Computed values

When Cr_Ca in Ca4SiN4 [No. 14] (site 4e at 0.05 0.08 0.38) is calculated with r²SCAN with HSE06 band edges (remark: further charges may be stable), the (0/+) level relative to the valence band maximum is 1.49 eV and the (0/+) level's depth below the conduction band minimum is 0.97 eV.
We ran DD-RSH-CAM on O_N in CaN6 [No. 70] (site 32h at 0.03 0.31 1.0) and found that its (0/+) level relative to the valence band maximum is 2.82 eV, its (0/+) level's depth below the conduction band minimum is 3.73 eV, its (−/0) level relative to the valence band maximum is 4.07 eV, its (−/0) level's depth below the conduction band minimum is 2.48 eV, its (2−/−) level relative to the valence band maximum is 6.18 eV and its (2−/−) level's depth below the conduction band minimum is 0.36 eV.
When tantalum on the indium site in amorphous In0.1429Ga0.1429Zn0.1429O0.5714 (average over sites) is calculated with HSE (remark: this method failed its lab check; a learned potential made the glass; only 1 of 6 sites gave a value), the (+/2+) level relative to the valence band maximum is 2.84 eV, the (+/2+) level's depth below the conduction band minimum is -0.33 eV and the (0/+) level relative to the valence band maximum is 2.60 eV.
When Sn on Hf's site next to interstitial Li in monoclinic HfO2 [P21/c] is calculated with r²SCAN, the (−/+) level relative to the valence band maximum is 3.56 eV.
We ran r²SCAN with HSE06 band edges on V_Ca in Ca2BiO6As [No. 36] and found that its (+/2+) level relative to the valence band maximum is 0.57 eV, its (+/2+) level's depth below the conduction band minimum is 3.96 eV, its (2−/−) level relative to the valence band maximum is 1.43 eV and its (2−/−) level's depth below the conduction band minimum is 3.10 eV.
We ran HSE on Mg_Cu in wittichenite (Cu3BiS3) (site 4a at 0.06 0.17 0.6) and found that its (−/+) level relative to the valence band maximum is 1.47 eV and its (−/+) level's depth below the conduction band minimum is 0.23 eV.
We ran DD-RSH-CAM on Li_i in W2Li2O7 [No. 2] and found that its (0/+) level relative to the valence band maximum is 4.88 eV and its (0/+) level's depth below the conduction band minimum is 2.00 eV.
When Mn_Ti in Ti2Tm2O7 [No. 227] is calculated with r²SCAN with HSE06 band edges (remark: further charges may be stable; 4f levels left out), the (0/3+) level relative to the valence band maximum is 0.64 eV, the (0/3+) level's depth below the conduction band minimum is 3.77 eV, the (−/0) level relative to the valence band maximum is 3.04 eV, the (−/0) level's depth below the conduction band minimum is 1.37 eV, the (2−/−) level relative to the valence band maximum is 3.28 eV and the (2−/−) level's depth below the conduction band minimum is 1.13 eV.
When interstitial Sn in SrSnS3 [Pnma] is calculated with r²SCAN with HSE06 band edges (remark: further charges may be stable), the (3+/4+) level relative to the valence band maximum is 0.35 eV, the (3+/4+) level's depth below the conduction band minimum is 1.25 eV, the (2+/3+) level relative to the valence band maximum is 0.41 eV, the (2+/3+) level's depth below the conduction band minimum is 1.20 eV, the (+/2+) level relative to the valence band maximum is 1.24 eV and the (+/2+) level's depth below the conduction band minimum is 0.37 eV.
We ran HSE on F on O's site in Lu2O2(O2) [C2/m] (site 4i at 0.15 0 0.85) and found that its (−/+) level relative to the valence band maximum is 2.01 eV and its (−/+) level's depth below the conduction band minimum is 3.91 eV.
When a vanadium-for-Te substitution in O66.67Te33.33 glass (mean over sites) is calculated with HSE (remark: this method failed its lab check; a learned potential made the glass), the (0/+) level relative to the valence band maximum is 1.78 eV, the (0/+) level's depth below the conduction band minimum is 2.14 eV, the (−/0) level relative to the valence band maximum is 2.34 eV and the (−/0) level's depth below the conduction band minimum is 1.58 eV.
When N_O in Ba2MgB2O6 [No. 166] is calculated with DD-RSH-CAM, the (0/+) level relative to the valence band maximum is 2.15 eV, the (0/+) level's depth below the conduction band minimum is 6.32 eV, the (−/0) level relative to the valence band maximum is 4.22 eV and the (−/0) level's depth below the conduction band minimum is 4.24 eV.